Simulation summary

Calculations on Mg2TaIr2 in I4/mmm with r2SCAN meta-GGA yield a bulk modulus of 96 GPa.
With r2SCAN meta-GGA, we obtain for orthorhombic Al3AgSc2 in Fmmm a log moment slope with log volume of -1.13 and a hydrostatic bulk modulus of 87.1 GPa.
With r2SCAN+rVV10, we obtain for Rb3Sc3HfSe8 in R-3m (at 600 K) a median free path (heat carriers) of 11 nm, a median speed (heat carriers) of 2.1 km/s and a median lifetime (heat carriers) of 4.8 ps.
Calculations on a film of chromium (110) on rhombohedral trifluoride-structured aluminum fluoride (01−12) with r2SCAN+rVV10 (remark: this method failed a lab check: a work of adhesion's change between two substrates) yield a work of separation of 0.82 J/m², a work of adhesion (at most twice the metal's surface energy) of 0.82 J/m² and a contact angle of 138 degrees.
Calculations on HfTi2Sn in P4/mmm with r2SCAN meta-GGA yield an absorption of a small sphere in water (400 to 700 nm) of 15 μm²/μm³ and an absorption of a small sphere in water (700 to 1350 nm) of 5.1 μm²/μm³.
Calculations on hexagonal PdCa2Ge3 in P6/mmm with DFT (PBEsol) yield a resistivity at 300 K of a square wire 8 nm wide of 37.7 μΩ cm.
Calculations on cubic AlIrFeTa in F-43m with r2SCAN meta-GGA yield a states at Fermi level with spin-orbit coupling of 0.28 per eV per atom and a cohesive energy with spin-orbit coupling of 6.15 eV/atom.
With r2SCAN meta-GGA, we obtain for InCdSb in P63mc a density of 6.935 g/cm³, a mean distance to the nearest neighbour of 2.996 Å, a lattice constant a of 4.309 Å, a lattice constant c of 10.39 Å and a mean distance from the Cd site to its 6 nearest neighbours of 3.052 Å.
Calculations on LiZrIrSn in F-43m with r2SCAN meta-GGA yield an energy above hull of 0.0 meV/atom, a cohesive energy of 5.26 eV/atom, a density of 10.09 g/cm³ and a formation energy with spin-orbit coupling of -0.844 eV/atom.
Calculations on monoclinic AlYBa2O5 in P21/c (600 K) with r2SCAN meta-GGA yield a lattice thermal conductivity within one 100 nm grain (a) of 1.1 W/(m K), a lattice thermal conductivity within one 100 nm grain (b) of 1.3 W/(m K) and a lattice thermal conductivity within one 100 nm grain (c) of 1.0 W/(m K).
With r2SCAN meta-GGA, we obtain for orthorhombic SnMgN2 in Pna21 a vibrational free energy (50 K) of 73 meV/atom, a vibrational free energy (100 K) of 72 meV/atom, a vibrational free energy (200 K) of 64 meV/atom, a vibrational free energy (298 K) of 50 meV/atom, a vibrational free energy (600 K) of -29 meV/atom and a vibrational free energy (1000 K) of -187 meV/atom.
Calculations on monoclinic KSrYB2O6 in P21/m with r2SCAN meta-GGA yield a hole mass (along b) of 1.2 m_e, a hole mass (along [101]) of 1.4 m_e and a hole mass (at 14° from [10−1]) of 6.3 m_e.
With r2SCAN+rVV10, we obtain for C21H15ClO2S in P-1 an energy above hull of 226 meV/atom, a cohesive energy of 5.23 eV/atom and a density of 1.52 g/cm³.
Calculations on the AuIn2 (111)/1L-PbI2 contact with r2SCAN+rVV10 yield a unrelaxed work of separation of 0.294 J/m², a spacing of 2.90 Å, a work function of the contact of 4.23 eV and a change of vacuum level on adding the sheet of -0.117 eV.
Calculations on C on O's site in Y6WO12 in R-3 (site 18f at 0.04 0.18 0.89) with r2SCAN with HSE06 band edges (remark: further charges may be stable) yield a transition level above valence band (+4/-2) of 2.75 eV and a transition level below conduction band (+4/-2) of 1.79 eV.
With r2SCAN meta-GGA, we obtain for tetragonal InAg2La2 in P4/mbm a mean Bader basin volume (La) of 24.4 Å³, a mean Bader basin volume (Ag) of 26.9 Å³ and a mean Bader basin volume (In) of 33.7 Å³.